Calculated properties

crystal, symmetry, case, method, remark, result
Ti4TaRu, C2/m, -, DFT-r2SCAN, -, bulk modulus B0 154 GPa
TaMo3Si8, P4/mmm, -, DFT-r2SCAN, -, density 7.03 g/cm³; decomposition energy ΔEd (compound minus competing phases) 37 meV/atom; atomization energy per atom 5.61 eV per atom; total DOS at the Fermi energy 0.26 per eV per atom
TaNb2Pd3, P4/mmm, -, SG4, -, lowest optical phonon frequency at Γ (imaginary shown as negative) 78.46 cm^-1
C25H23NS, C2, -, PBEsol+D3, doubtful: it includes the strain energy of another functional's geometry, enthalpy of formation 0.02 eV per atom
NdScAs, I4/mmm, -, DFT-PBEsol, -, enthalpy of formation -1.06 eV per atom
Ba6AsTe2I3, C2/m, -, r2SCAN+rVV10, -, mean Bader charge on barium atoms 1.29 e; mean Bader charge on arsenic atoms -1.97 e; mean Bader charge on tellurium atoms -1.51 e; mean Bader charge on iodine atoms -0.92 e
liberite (lithium beryllium silicate), -, holes, r2SCAN + SOC, -, thermopower at 600 K for a doping level of 1e+18 cm⁻³ 798 μV K⁻¹; thermopower at 600 K for a doping level of 1e+19 cm⁻³ 599 μV K⁻¹; thermopower at 600 K for a doping level of 1e+20 cm⁻³ 402 μV K⁻¹; thermopower at 600 K for a doping level of 1e+21 cm⁻³ 216 μV K⁻¹
Ca4SiN4, P21/c, -, r2SCAN with HSE06 band edges, -, p-type doping limit above the VBM 0.50 eV; n-type doping limit (E_CBM − EF) -0.72 eV
orthorhombic La2TiO5, -, "missing oxygen atom, Wyck. 4c, x/a = 0.26, y/b = 0.25, z/c = 0.38", r2SCAN with HSE06 band edges, further charges may be stable, "PL FWHM (300 K, hole capture, initial charge +1) 0.69 eV"
V5Mn, Imma, -, DFT-r2SCAN, -, net spin moment 0.00 μ_B/atom
Ba2Sb2O5, P21/c, -, DFT-HSE06, without LO-TO splitting, highest-frequency Γ mode without LO–TO splitting 674 cm^-1
ZrTi2Al2, P4/mbm, -, DFT-r2SCAN, -, bulk modulus B0 107 GPa
YCuIn5, P4/mmm, "neutral indium on the copper site, 28-site supercell, all Δμ = 0 relative to the elemental phases", DFT-PBEsol, -, defect formation energy 1.03 eV
Sr2Sn(001)/MnO2(101), -, -, r2SCAN+rVV10, -, work of interfacial separation 3.16 J/m2; shortest nearest-neighbor distance across the interface 2.13 angstrom; interfacial dipole -3.48 eV
La3Mg3Ru2, C2/m, -, DFT-r2SCAN, -, mean Bader basin volume V_Bader of La 27.0 Å^3; mean Bader basin volume V_Bader of Mg 19.9 Å^3; mean Bader basin volume V_Bader of Ru 33.1 Å^3
Sc2Si, P4/nmm, -, DFT-r2SCAN, -, ρλ along the worst axis 29.1 ×10⁻¹⁶ Ω m²